## Ba2C2Te (space group C2/m)
DFT-HSE06 results
formation energy: -0.82 eV per atom

## C₁₀H₂₃N₂O₂PS₂ (space group #2)
r2SCAN+rVV10 results
formation energy: -0.30 eV per atom

## CaAl₂Ge₂ (space group #164)
DFT-r2SCAN results
formation energy: -0.48 eV per atom

## Co₂TiSi₂ (space group #139)
DFT-r2SCAN results
formation energy: -0.56 eV per atom